First-principles data

nickel iron sulfide Ni$_3$FeS$_4$ (space group I$\bar{4}$2m, tetragonal) by GGA-PBEsol -> volumetric mass density 4.937 g cm⁻³, nearest-neighbor distance averaged over all atoms 2.120 Å, unit-cell parameter a 4.934 Å, lattice constant c 9.950 Å, mean bond length between the Ni site and its 4 nearest neighbours 2.158 Å
Mg$_2$NiPd$_3$Al$_2$ intermetallic (space group I4mm, tetragonal) by r2SCAN meta-GGA -> volumetric mass density 6.885 g cm⁻³, nearest-neighbor distance averaged over all atoms 2.589 Å, unit-cell parameter a 4.239 Å, lattice constant c 12.90 Å, mean nearest-neighbour (NN) distance of nickel for a coordination number of 13 2.767 Å, mean nearest-neighbour (NN) distance of palladium for a coordination number of 13 2.795 Å
indium gallium sulfide InGaS$_3$ (space group Cmc2$_1$, orthorhombic) by r2SCAN+rVV10 -> volumetric mass density 4.18 g cm⁻³, energy above the convex hull of competing phases -9 meV per atom, E$_{coh}$ 3.78 eV per atom
lithium silver aluminum sulfide LiAgAl$_2$S$_4$ (space group I$\bar{4}$, tetragonal) by r2SCAN meta-GGA -> volumetric mass density 3.00 g cm⁻³, energy above the convex hull of competing phases 0 meV per atom, E$_{coh}$ 4.13 eV per atom
perovskite CaSnO$_3$ by r2SCAN meta-GGA -> volumetric mass density 5.55 g cm⁻³, energy above the convex hull of competing phases -24 meV per atom, E$_{coh}$ 5.27 eV per atom [experiment: density 5.572 g/cm³ (perovskite type, X-ray cell volume)]
CrIr$_2$ intermetallic (space group C2/m, monoclinic) by GGA-PBEsol -> volumetric mass density 18.28 g cm⁻³, nearest-neighbor distance averaged over all atoms 2.620 Å, unit-cell parameter a 4.572 Å, b 8.028 Å, lattice constant c 2.653 Å, conventional-cell β 125.5 °
Ca$_2$Ni$_9$Zn$_8$ intermetallic (space group R$\bar{3}$m, rhombohedral) by r2SCAN meta-GGA -> volumetric mass density 7.26 g cm⁻³, energy above the convex hull of competing phases 11 meV per atom, E$_{coh}$ 3.29 eV per atom, N(E$_F$) 0.52 per eV per atom
Ag2HgSnTe4 (space group I-4) by r2SCAN+rVV10 -> volumetric mass density 6.48 g cm⁻³, energy above the convex hull of competing phases 14 meV per atom, E$_{coh}$ 2.69 eV per atom, N(E$_F$) 0.00 per eV per atom
Sc$_5$Se$_5$S$_2$ (space group C2/m, monoclinic) by r2SCAN meta-GGA -> volumetric mass density 4.44 g cm⁻³, energy above the convex hull of competing phases 74 meV per atom, E$_{coh}$ 5.19 eV per atom, N(E$_F$) 0.20 per eV per atom
Mg2CdZnS4 (space group I-42m) by r2SCAN meta-GGA -> volumetric mass density 3.28 g cm⁻³, energy above the convex hull of competing phases 22 meV per atom, E$_{coh}$ 3.49 eV per atom
MgGa2S4 (space group R3m) by HSE06 hybrid DFT -> volumetric mass density 3.580 g cm⁻³, nearest-neighbor distance averaged over all atoms 2.383 Å, unit-cell parameter a 7.255 Å, lattice constant c 17.83 Å, mean bond length between the S site and its 4 nearest neighbours 2.457 Å
Zr$_3$Co$_4$Ge$_2$Si$_2$ (space group Immm, orthorhombic) by r2SCAN meta-GGA -> volumetric mass density 7.39 g cm⁻³, energy above the convex hull of competing phases -11 meV per atom, E$_{coh}$ 5.55 eV per atom, N(E$_F$) 0.41 per eV per atom
ScZr$_3$ intermetallic (space group Pm$\bar{3}$m, cubic) by r2SCAN+rVV10 -> volumetric mass density 5.71 g cm⁻³, energy above the convex hull of competing phases 81 meV per atom, E$_{coh}$ 5.47 eV per atom, N(E$_F$) 1.48 per eV per atom
ZrGeF$_6$ (space group Cmme, orthorhombic) by r2SCAN+rVV10 -> volumetric mass density 4.36 g cm⁻³
LuCu$_4$Al$_8$ intermetallic (space group I4/mmm, tetragonal) by r2SCAN meta-GGA -> volumetric mass density 5.59 g cm⁻³, energy above the convex hull of competing phases 1 meV per atom, E$_{coh}$ 4.06 eV per atom, N(E$_F$) 0.26 per eV per atom
iron vanadium oxide Fe$_7$V$_3$O$_{16}$ (space group Cm, monoclinic) by r2SCAN+U -> volumetric mass density 4.76 g cm⁻³, energy above the convex hull of competing phases 68 meV per atom
tin copper oxide SnCu$_3$O$_4$ (space group Amm2, orthorhombic) by GGA-PBEsol -> volumetric mass density 6.207 g cm⁻³, nearest-neighbor distance averaged over all atoms 1.967 Å
C$_9$H$_7$As$_3$ (space group P$\bar{1}$, triclinic) by r2SCAN+D3(BJ) -> volumetric mass density 2.155 g cm⁻³, nearest-neighbor distance averaged over all atoms 1.255 Å, unit-cell parameter a 4.150 Å, b 9.601 Å, lattice constant c 13.59 Å, mean first-shell distance ⟨R⟩ for the As site 1.831 Å
Mn$_2$IrAl intermetallic (space group Pnma, orthorhombic) by r2SCAN meta-GGA -> volumetric mass density 9.87 g cm⁻³, energy above the convex hull of competing phases -9 meV per atom, E$_{coh}$ 4.86 eV per atom, N(E$_F$) 0.47 per eV per atom
ZnGeF$_4$ (space group P2$_1$/c, monoclinic) by r2SCAN meta-GGA -> volumetric mass density 3.83 g cm⁻³, energy above the convex hull of competing phases 86 meV per atom, E$_{coh}$ 3.81 eV per atom
bismuth magnesium oxide Bi$_2$MgO$_6$ (space group P4$_2$/mnm, tetragonal) by r2SCAN meta-GGA -> volumetric mass density 7.81 g cm⁻³, energy above the convex hull of competing phases 14 meV per atom, E$_{coh}$ 3.98 eV per atom
nickel manganese oxide Ni$_{18}$MnO$_{20}$ (space group I4/mmm, tetragonal) by r2SCAN+U -> volumetric mass density 6.52 g cm⁻³, energy above the convex hull of competing phases 6 meV per atom
amorphous Si61Al24Ca15 oxynitride with 16% N by r2SCAN+rVV10 (remark: a learned potential made the glass) -> gravimetric density 2.645 g cm⁻³, modulus of elasticity in tension 94.667 GPa, avg. CN of cations 4.322, average bond length d$_{avg}$ 1.839 Å, ΔE$_{form}$ -2.748 eV per atom
titanium ruthenium antimonide Ti$_3$Ru$_4$Sb$_2$ (space group R3m, rhombohedral) by r2SCAN meta-GGA -> volumetric mass density 8.96 g cm⁻³, energy above the convex hull of competing phases 5 meV per atom, E$_{coh}$ 5.61 eV per atom